formula & space group & case & method & HSE06 band gap with 10% exact exchange [eV] \\
\hline
CuFeSeS & Cmm2 & share: 10 & HSE06 with 10% exact exchange & 0.71 \\